DFT results

| Formula | Space group | Theory | E_form [eV atom⁻¹] |
|---|---|---|---|
| V₃Mo₂Ru intermetallic | P4/mmm | DFT-PBEsol | -0.20 |
| La4Pt3Zn | Pmm2 | DFT-r2SCAN | -1.03 |
| La₆FeNiIn₂ intermetallic | I4mm | DFT-r2SCAN | -0.26 |
| sodium calcium mercury fluoride Na₂CaHgF₆ | R3 | DFT-r2SCAN | -2.90 |
| NiSiO3 | C2/c | r2SCAN+U | -2.35 |
| sodium silver chloride NaAg₄Cl₅ | I4/mmm | DFT-r2SCAN | -0.93 |
| strontium lanthanum palladium arsenide SrLaPd₂As₂ | Imm2 | DFT-PBEsol | -1.12 |
| MgZn₂Cd₂HgTe₆ | Cm | DFT-r2SCAN | -0.56 |